At the r2SCAN+rVV10 with HSE06 band edges level, a tin-for-indium substitution (SnIn) in Ag2 Ga1 In1 Se4 [I4̄] (at the allowed chemical potentials that minimize its formation energy) shows a formation energy E_f of the defect with charge +1 for a Fermi level at the top of the valence band of -0.30 eV, a formation energy E_f of the defect with charge 0 for a Fermi level at the top of the valence band of 0.86 eV and a formation energy E_f of the defect with charge -1 for a Fermi level at the top of the valence band of 2.13 eV.
According to optB86b-vdW, S2 Te1 [P3̄m1] has a net spin moment of 0.00 μ_B/atom.
At the r2SCAN level, Ni2Cu3Au4 [C2/m] shows a cell volume per atom of 13.9 A^3/atom.
According to r2SCAN+rVV10, K2 Ni1 Se4 Ti1 [C2/c] has a shortest Ni–Se distance of 2.36 angstrom, a shortest Ti–Se distance of 2.38 angstrom and a shortest K–Se distance of 3.46 angstrom.
According to r2SCAN, Ag5 Au1 F8 [I4̄] has a phonon free energy at 50 K of 31 meV per atom, a phonon free energy at 100 K of 25 meV per atom, a phonon free energy at 298 K of -33 meV per atom, a phonon free energy at 600 K of -180 meV per atom and a phonon free energy at 1000 K of -433 meV per atom.
According to r2SCAN+rVV10, Fm3̄m yttrium phosphide (100)/F4̄3m beryllium selenide (110) (remark: this method failed a lab check: work of separation) has a work of separation (WoS) of 0.332 J m-2.
According to r2SCAN, YMnCo [Imma] has an unscreened plasma energy of the conduction electrons of 3.24 eV, a smallest eigenvalue of the unscreened plasma frequency tensor of 2.95 eV, a ħω of the lowest plasmon of 8.44 eV, a plasmonic figure of merit −ε′/ε″ at 633 nm of 0.16, a fraction of incident sunlight absorbed by an opaque specimen of 41 % and a luminous transmittance T_lum for a 10 nm thin film of 23 %.
At the r2SCAN level, As1 C1 Ta2 [P6₃/mmc] shows a Ta 5d PDOS at EF (states/eV/Ta atom) of 0.44, a C 2p PDOS at EF (states/eV/C atom) of 0.071, an As 4s PDOS at EF (states/eV/As atom) of 0.013 and an As 4p PDOS at EF (states/eV/As atom) of 0.14.
At the r2SCAN+rVV10 level, PdPaF6 [P-1] shows a shortest Pa–F distance of 2.12 angstrom and a shortest Pd–F distance of 2.18 angstrom.
According to r2SCAN+rVV10, KYMgTe3 [Cmcm] has an electric field gradient (EFG) Vzz at magnesium nuclei of -0.78 ×10²¹ V/m², a ηQ(Mg) of 0.38, an unsigned quadrupole coupling constant (QCC) of Mg of 3.77 MHz and a highest pure quadrupole resonance frequency of magnesium of 1.10 MHz.
According to r2SCAN+rVV10, a-(Al₂O₃)₀.₅₁₅(HfO₂)₀.₂₅₈(SiO₂)₀.₂₂₇ (remark: a learned potential made the glass) has a density ρ of 4.383 g/cm3, a Young's modulus of 141.928 GPa, a ⟨CN_cation⟩ of 4.830, a mean nearest-neighbour bond distance of 1.857 angstrom and a formation energy per atom of -3.258 eV per atom.
According to rMS-RPBEl, TlCdCrI6 [P312] has a net spin moment of 0.33 μ_B/atom.
At the r2SCAN level, Au1 Cr1 Pd4 [C2/m] shows an electric field gradient (EFG) Vzz at chromium nuclei of 1.46 ×10²¹ V/m², an unsigned quadrupole coupling constant (QCC) of Cr of 5.30 MHz and a highest pure quadrupole resonance frequency of chromium of 2.76 MHz.
At the r2SCAN+rVV10 level, C₁₉H₁₂CoN₄O₄ [Cc] shows a mean net atomic charge of Co from Bader analysis of 1.38 e, a mean net atomic charge of C from Bader analysis of 0.34 e, a mean net atomic charge of O from Bader analysis of -1.26 e, a mean net atomic charge of N from Bader analysis of -1.10 e and a mean net atomic charge of H from Bader analysis of 0.13 e.
At the HSE06 with spin–orbit coupling level, electrons in Mg3ZnO4 [Cm] shows a 900 K Seebeck coefficient when doped to 1e+18 carriers per cubic centimeter of -498 μV K⁻¹, a 900 K Seebeck coefficient when doped to 1e+19 carriers per cubic centimeter of -303 μV K⁻¹ and a 900 K Seebeck coefficient when doped to 1e+20 carriers per cubic centimeter of -128 μV K⁻¹.
According to r2SCAN+rVV10 with HSE06 band edges, Cmce LaOS(201)/P3̄1m barium antimonate (112̄0) has a valence-band offset (film minus the substrate) of 2.98 eV and a conduction-band offset (film minus the substrate) of 0.63 eV.
According to r2SCAN+rVV10 shifted to the HSE06 gap, C₆H₁₄CuN₂O₅ [C2/c] has a refractive index n in the crystallographic c direction at λ = 589 nm of 1.54, a n (E ∥ b, λ = 589 nm) of 1.56 and a refractive index at 589 nm normal to the bc plane of 1.68.
At the PBE0 level, Cu3 K3 S7 Th2 [Cmcm] shows a heat of formation of -1.52 eV per atom.
At the r2SCAN level, RhPd2Pt2 [R-3m] shows a spectral reflectance R(λ) at 450 nm of 71 %, a spectral reflectance R(λ) at 550 nm of 71 %, a spectral reflectance R(λ) at 633 nm of 75 % and a spectral reflectance R(λ) at 650 nm of 76 %.
At the r2SCAN level, La6InSn2 [P-62m] shows a density of states at the Fermi energy including spin-orbit interaction of 0.74 per eV per atom.
At the PET-OMat-S (machine-learned potential) level, Ni2 P2 Sc1 [I4/mmm] shows a C44 of 72.78 GPa, a Hill-averaged Poisson ratio of 0.315, a longitudinal sound speed in the polycrystalline material of 6.578 km s⁻¹, a polycrystalline shear wave velocity of 3.421 km s⁻¹ and a ΘD (elastic) of 483.7 K.
At the r2SCAN level, Ga1 La1 O3 [I4/mcm] shows an average ion-clamped dielectric constant of 4.67.
At the r2SCAN level, H7 K3 Mg2 [I4/mmm] shows a 11 component of the elastic stiffness tensor in Voigt notation of 58.9 GPa, a 12 component of the elastic stiffness tensor in Voigt notation of 15.9 GPa, a 13 component of the elastic stiffness tensor in Voigt notation of 13.9 GPa, a 33 component of the elastic stiffness tensor in Voigt notation of 51.4 GPa, a 44 component of the elastic stiffness tensor in Voigt notation of 19.8 GPa and a 66 component of the elastic stiffness tensor in Voigt notation of 34.8 GPa.
According to r2SCAN, Ga1 La2 Ni3 [P6₃/mmc] has a calculated band-gap energy of 0.00 eV.